With r²SCAN, we obtain for CZSiS (Cu2ZnSiS4) (Pc) a slope of E_g(T) at T = 300 K of -0.48 meV/K, a zero-point renormalization of the band gap of -139 meV, a band-gap renormalisation ΔE_g at T = 300 K of -223 meV, a temperature-induced bandgap shift from 0 K to 300 K of -84 meV and an average electronic dielectric constant of 6.70.
With r2SCAN+rVV10, we obtain for Cu2AlBr6 (Ibam) a minimum aluminum–bromine bond distance d_min of 2.32 Å and a minimum copper–bromine bond distance d_min of 2.34 Å.
With r2SCAN+rVV10 shifted to the HSE06 gap, we obtain for NH4I3 (Pnma) a refractive index at 589 nm for light polarized along a of 3.24, a b-axis refractive index at 589 nm of 1.88 and a refractive index n_c at 589 nm of 2.79.
Calculations on KTaBr3Cl3 (R3m) with r2SCAN+rVV10 yield a volume of 32.2 Å3/atom.
Calculations on a K2Sn2Se3(110) slab (P213) with r2SCAN+rVV10 yield a surface energy of 0.31 J/m2.
With r²SCAN, we obtain for Ac4CuO7 (C2/m) a hull distance of 0.0 meV/atom, an E_coh of 6.31 eV/atom, a density of 8.94 g/cm^3 and a heat of formation with spin-orbit effects included of -3.146 eV/atom.
With r²SCAN, we obtain for Pr2Mn2O3Se2 (I4/mmm) (remark: 4f levels left out) a hull distance of 0.0 meV/atom, a density of 6.21 g/cm^3 and a non-4f contribution to the total magnetic moment of 0.00 μB per formula unit.
Calculations on YHfNi4Ga2 (P-6m2) with PBEsol yield a formation energy from the elements of -0.59 eV/atom.
With r2SCAN with HSE06 band edges, we obtain for an Al monovacancy in theta-aluminum(III) oxide (4i site at (0.09, 0, 0.3), under the growth conditions most favorable for the defect) a formation energy in the +3 charge state with the Fermi level at the valence band maximum of 4.24 eV, a formation energy in the +1 charge state with the Fermi level at the valence band maximum of 5.39 eV, a formation energy in the -2 charge state with the Fermi level at the valence band maximum of 8.88 eV and a formation energy in the -3 charge state with the Fermi level at the valence band maximum of 11.70 eV.
With r2SCAN+rVV10, we obtain for LaYSe2 (R-3m) an average net Bader charge per La atom of 1.45 e, an average net Bader charge per Y atom of 1.75 e and an average net Bader charge per Se atom of -1.60 e.
With r²SCAN, we obtain for Ba2ScHO3 (I4mm) a Ba RMS displacement per axis at 0 K of 0.037 Å, a Sc RMS displacement per axis at 0 K of 0.040 Å, an O RMS displacement per axis at 0 K of 0.063 Å and a H RMS displacement per axis at 0 K of 0.156 Å.
With r2SCAN+rVV10, we obtain for C7H12N2O6 (P21) a minimum hydrogen–oxygen bond distance d_min of 0.98 Å, a minimum hydrogen–nitrogen bond distance d_min of 1.02 Å, a minimum carbon–hydrogen bond distance d_min of 1.09 Å and a minimum carbon–oxygen bond distance d_min of 1.24 Å.
With r²SCAN, we obtain for AgCu2SnF8 (C2/m) a Cu atomic magnetic moment μ(Cu) of 0.43 μ_B.
With r2SCAN+rVV10, we obtain for ScAs3Se2Te4 (R3m) a volume of 26.6 Å3/atom.
With r²SCAN, we obtain for CrFe14Ge (Cmmm) a volume of 11.9 Å3/atom.
With r²SCAN, we obtain for MgOs2O6 (P42/mnm) an electric field gradient V_zz at Mg of 0.40 ×10²¹ V/m², an asymmetry parameter η of the Mg EFG tensor of 0.42, a Mg quadrupolar coupling magnitude of 1.95 MHz and a highest Mg NQR frequency of 0.565 MHz.
Calculations on CoSi2 on Si(001), with segregated Zr with r2SCAN with HSE06 band edges (remark: this method failed its lab check) yield a Schottky barrier height for electrons of 0.36 eV and a Schottky barrier height for holes of 0.76 eV.
With r²SCAN, we obtain for HfSnMo2O10 (P-1) a volume of 15.9 Å3/atom.
With r²SCAN, we obtain for Mn2VSe4 (C2/m) a DOS at the Fermi level of 0.40 per eV per atom.
Calculations on Sc2MgTiO (P4/mmm) with r²SCAN yield a plasma frequency ω_p of 1.88 eV, an RMS Fermi velocity of 2.50 ×10⁵ m/s, a resistivity–mean free path product (ρλ) of 36.6 ×10⁻¹⁶ Ω m², a smallest principal plasma frequency of 1.76 eV, a Drude plasma energy (maximum over directions) of 1.95 eV and a product of bulk resistivity and mean free path (ρ_0λ) along the optimal axis of 36.1 ×10⁻¹⁶ Ω m².
Calculations on Rb2BeO2 (P21/c) with r²SCAN yield a hull distance of 0.0 meV/atom, an E_coh of 4.15 eV/atom and a density of 3.86 g/cm^3.
Calculations on CdZn3Te4 (P-43m) with r2SCAN and r2SCAN+rVV10 yield a highest linear electro-optical (Pockels) coefficient of 4.70 pm/V, a maximum electro-optic figure of merit n³r of 102 pm/V, a maximum electro-optic figure of merit n³r/ε (ε along the field) of 9.73 pm/V and an index of refraction (n) of 2.789.
Calculations on ScGa2 (P6/mmm) with OFR2 yield a calculated bandgap energy of 0.00 eV.
With rVV10, we obtain for La3Y3Bi3TeSe2 (Cm) (remark: doubtful: it includes the strain energy of another functional's geometry) a formation energy from the elements of -1.31 eV/atom.